DFT results

## SrB2O3F2 (P31m, trigonal)
DFT-PBEsol results
bulk modulus: 88 GPa